First-principles data

## Na₄RhH₄ [No. 87]
r²SCAN+rVV10 results
volume of the conventional unit cell (18 atoms): 239.4 Å³

## PtHf₆Mo₁₁O₄₈ [No. 8]
r²SCAN+rVV10 results
volume of the conventional unit cell: 1971 Å³
number of formula units Z: 2

## TaRu3 [Pm-3m]
HSE06 results
volume of the conventional unit cell: 57.20 Å³
number of atoms in the cell: 4

## ordered ZnS₀.₅Te₀.₅ [No. 115]
LDA results
volume of the conventional unit cell: 91.15 Å³
number of atoms in the cell: 4

## Sc₃Fe₂Ru₆Ni [No. 166]
r²SCAN results
remark: doubtful
volume of the conventional unit cell (hexagonal axes): 556.1 Å³
number of formula units Z: 3

## SbTe₂I [No. 51]
PET-MAD-S 1.6 (machine-learned potential) results
volume of the conventional unit cell: 301.4 Å³
number of formula units Z: 2
volume per atom: 37.67 Å³

## GeS₂ (germanium disulfide) [No. 92]
mBEEF results
volume of the conventional unit cell (Z = 4): 301.0 Å³
volume per atom: 25.08 Å³

## Cs₂TaBr₄I₂ [No. 139]
PBEsol results
volume of the conventional unit cell: 652.1 Å³
number of atoms in the cell: 18

## NaGaH2 [Cmcm]
PBEsol results
volume of the conventional unit cell: 225.5 Å³
number of formula units Z: 4

## Nb₁₂O₂₉ [No. 12]
PBEsol results
volume of the conventional unit cell (Z = 2): 1143 Å³

## Mg₂YCo₂ [No. 139]
PBEsol results
volume of the conventional unit cell: 175.8 Å³
number of atoms in the cell: 10

## CuIn2SnO6 [P-6m2]
MACE-MPA-0 (machine-learned potential) results
volume of the conventional unit cell: 129.5 Å³
number of formula units Z: 1

## BaAuGe2Si [I4mm]
r²SCAN results
volume of the conventional unit cell (10 atoms): 218.8 Å³
volume per atom: 21.88 Å³

## Na₃AgCl₄ [No. 221]
r²SCAN results
volume of the conventional unit cell: 174.3 Å³
number of atoms in the cell: 8

## Ti₂Pd [No. 63]
r²SCAN results
volume of the conventional unit cell (Z = 4): 193.3 Å³
volume per atom: 16.11 Å³

## titanite-type CaSi₂O₅ [No. 15]
rVV10 results
volume of the conventional unit cell (Z = 4): 331.5 Å³

## Ba₂GeSe [No. 63]
r²SCAN results
volume of the conventional unit cell: 570.4 Å³
number of formula units Z: 4
volume per atom: 35.65 Å³

## Ba₂SiO₄ (barium orthosilicate) [No. 11]
PBEsol results
volume of the conventional unit cell: 243.4 Å³
number of formula units Z: 2

## CaAtF [No. 129]
r²SCAN+rVV10 results
volume of the conventional unit cell (Z = 2): 151.9 Å³

## MgHgSe2 [R3m]
PBEsol results
volume of the conventional unit cell (hexagonal axes): 330.5 Å³
number of formula units Z: 3

## YRe₂GeC [No. 63]
PBEsol results
volume of the conventional unit cell (Z = 4): 315.6 Å³

## Sn₄Ge₂HfSiO₁₆ [No. 69]
PET-OMat-S+D3(BJ) (machine-learned potential) results
volume of the conventional unit cell (Z = 4): 1067 Å³
volume per atom: 11.12 Å³

## GaAl₃As₄ [No. 25]
PET-MAD-S 1.6 (machine-learned potential) results
volume of the conventional unit cell: 183.2 Å³
number of formula units Z: 1

## perovskite rubidium manganese fluoride
B3LYP results
volume of the conventional unit cell: 78.70 Å³
number of atoms in the cell: 5
volume per atom: 15.74 Å³

## In₃AlSb₄ [No. 8]
SevenNet-l3i5+D3(BJ) (machine-learned potential) results
volume of the conventional unit cell: 535.2 Å³
number of formula units Z: 2
volume per atom: 33.45 Å³

## InGaAl2S6 [R3]
LDA results
volume of the conventional unit cell (hexagonal axes, 30 atoms): 540.6 Å³

## NbWB [No. 63]
r²SCAN results
volume of the conventional unit cell: 154.9 Å³
number of formula units Z: 4

## MgCd₄ZnO₆ [No. 6]
PBEsol0 results
volume of the conventional unit cell: 209.7 Å³
number of atoms in the cell: 12
volume per atom: 17.48 Å³

## Pd₆CuAg [No. 123]
r²SCAN results
volume of the conventional unit cell: 118.2 Å³
number of atoms in the cell: 8

## Sr4MgIn3 [R-3m]
r²SCAN results
volume of the conventional unit cell (hexagonal axes): 815.1 Å³
number of atoms in the cell: 24
volume per atom: 33.96 Å³

## Hg₃Bi₂S₂Cl₈ [No. 12]
LDA results
volume of the conventional unit cell: 720.6 Å³
number of atoms in the cell: 30

## Co₄Nb₂O₉ [No. 165]
r²SCAN+D4 results
volume of the conventional unit cell (30 atoms): 320.7 Å³